First-principles data

Calculations on SrNpVO₆ in P312 with r2SCAN+U yield a magnetization of 0.18 T.
With r2SCAN, we obtain for Sc₂Ni₃Ru in P6₃/mmc a magnetization of 0.064 T and a spin polarisation P(EF) of -20 %.
Calculations on cobaltarthurite (CoFe₂(AsO₄)₂(OH)₂·4H₂O) with r2SCAN+U yield a magnetization of 0.13 T.
Calculations on NiRhBO₅ in P1̄ with r2SCAN+U yield a magnetization of 0.16 T and a spin polarisation P(EF) of 65 %.
With r2SCAN+U, we obtain for KCeMo₂O₈ in P3̄m1 a magnetization of 0.049 T.
With r2SCAN+rVV10, we obtain for Ra₂NpS₄ in Pbam a magnetization of 0.16 T.
Calculations on RbAg₇Br₁₂ in Im3̄ with r2SCAN+rVV10 yield a magnetization of 0.025 T and a spin polarisation P(EF) of 0.0 %.
With r2SCAN, we obtain for CsTc(PO₄)₂ in R3̄ a magnetization of 0.12 T and a spin polarisation P(EF) of 100 %.